Simulation summary

r2SCAN meta-GGA gives Y2MgCoC (P4/mmm) a shear modulus of 54.3 GPa, a Young's modulus E of 134 GPa, a Poisson's ratio of 0.24, a mass density of 4.75 g/cm³, a bulk modulus of 84.1 GPa and an elastic anisotropy index Aᵁ of 1.4.